First-principles data

- Hg2GeO4 (Fddd, #70): DFT (PBE) unit cell volume 917.3 Å³, number of formula units Z 8
- Sc4AsS3 (I4/mmm, #139): PET-OMAD-S (machine-learned potential) unit cell volume (16 atoms) 284.3 Å³
- magnesium tin telluride (MgSnTe2) (R-3m, #166): DFT (LDA) unit cell volume (hexagonal axes) 680.6 Å³, number of formula units Z 6, volume per atom 28.36 Å³
- Sc7SbS5 (Cmcm, #63): DFT (r2SCAN) conventional cell volume (52 atoms) 991.6 Å³, volume per atom 19.07 Å³